DFT results

Calculations on Sc5PdSi4 [P4/mmm] with PET-OMat-S (machine-learned potential) yield a cell volume V (Z = 1) of 179.6 Å³.
With HISS, we obtain for CuAuAg7 [P312] a unit cell volume (9 atoms) of 154.0 Å³ and a volume per atom of 17.11 Å³.
With MACE-MPA-0 (machine-learned potential), we obtain for ZnCdSn2O6 [R3] a conventional cell volume (hexagonal axes) of 369.3 Å³ and a number of formula units Z of 3.
With HSEsol, we obtain for MgCdSe2 [P4/mmm] a cell volume of 85.03 Å³ and a number of atoms in the cell of 4.
With PET-OMAD-S+D3(BJ) (machine-learned potential), we obtain for LiGaSe2 [R3m] a unit cell volume (hexagonal axes) of 261.9 Å³ and a number of atoms in the cell of 12.
With r²SCAN+U+rVV10, we obtain for RbYCo2O5 [P4/mmm] a unit-cell volume (Z = 1) of 110.9 Å³.
Calculations on Si3CGe2 [I-4m2] with DFT (PBEsol) yield a cell volume (Z = 2) of 205.3 Å³ and a volume per atom of 17.11 Å³.
With AM05, we obtain for covellite CuS [P63/mmc] a volume of the unit cell (12 atoms) of 197.2 Å³ and a volume per atom of 16.43 Å³.